{"formula": "FeIr7", "sg": "Fm-3m", "xc": "SevenNet-l3i5 (machine-learned potential)", "remark": "not the ground state", "minimum optical phonon frequency ω_min at the Γ point (imaginary modes negative) [1/cm]": 67.10}